Calculated properties

When TeSe (space group P4/mmm) is calculated with optB88-vdW, the volume of the conventional unit cell (Z = 1) is 57.57 Å³.

When Ag2CdHfSe2Te2 (space group Fmm2) is calculated with PET-OMAD-S (machine-learned potential), the unit-cell volume (32 atoms) is 946.6 Å³.

When Ti2TaCN2 (space group Imm2) is calculated with PET-OMAD-S (machine-learned potential), the cell volume V (Z = 2) is 119.0 Å³.

We ran MACE-MPA-0 (machine-learned potential) on Au3Ag2In2 (space group C2/m) and found that its conventional cell volume (14 atoms) is 283.2 Å³.

We ran PET-OMat-S (machine-learned potential) on FeB2 (space group Pmmn) and found that its unit cell volume is 45.54 Å³, its number of atoms in the cell is 6 and its volume per atom is 7.591 Å³.

We ran PBEsol+D3(BJ) on CaGaPO (space group P3m1) and found that its cell volume (Z = 1) is 69.27 Å³.

We ran r2SCAN+rVV10 on CuRu2OI6 (space group C2/m) and found that its cell volume is 1226 Å³, its number of atoms in the cell is 40 and its volume per atom is 30.64 Å³.

We ran PET-OMat-S (machine-learned potential) on MgCdTe2 (space group P3m1) and found that its unit-cell volume (4 atoms) is 141.7 Å³ and its volume per atom is 35.42 Å³.

We ran r2SCAN+rVV10 on NaH3Se2O6 (space group P21/c) and found that its unit cell volume (24 atoms) is 274.1 Å³.

When NbMoVCrC2 (space group P4mm) is calculated with MACE-MPA-0 (machine-learned potential), the unit cell volume (6 atoms) is 69.84 Å³.

When Ba6Se3TeS2 (space group C2/m) is calculated with DFT (r2SCAN), the unit cell volume is 881.4 Å³ and the number of formula units Z is 2.

When NaCl-type LaTe is calculated with DFT (LDA), the cell volume is 258.1 Å³ and the number of atoms in the cell is 8.

When Sr2Rh4NiSb3 (space group P-4m2) is calculated with MACE-MPA-0 (machine-learned potential), the cell volume V is 210.9 Å³ and the number of atoms in the cell is 10.

We ran r2SCAN+rVV10 on PbGeS2 (space group Pmc21) and found that its cell volume V (8 atoms) is 185.0 Å³ and its volume per atom is 23.13 Å³.

When In3GaAl2Sb6 (space group P3m1) is calculated with DFT (r2SCAN), the unit cell volume is 385.9 Å³ and the number of atoms in the cell is 12.

We ran hybrid DFT (HSE06) on Zn3S2Te (space group Imm2) and found that its unit cell volume (12 atoms) is 272.2 Å³ and its volume per atom is 22.68 Å³.